Simulation summary

* SrCaRhCu [Amm2]: DFT-r2SCAN resistivity times mean free path along worst axis 62.3 ×10⁻¹⁶ Ω m²
* Zr4TiZn [Cmmm]: DFT-r2SCAN resistivity times mean free path along worst axis 17.5 ×10⁻¹⁶ Ω m², spin polarisation of current 14 %
* Y6CoS5 [C2/m]: DFT-r2SCAN resistivity times mean free path along worst axis 73.4 ×10⁻¹⁶ Ω m², spin polarisation of current -100 %
* CaCo4Zn8 [I4/mmm]: DFT-r2SCAN resistivity times mean free path along worst axis 23.4 ×10⁻¹⁶ Ω m², spin polarisation of current 68 %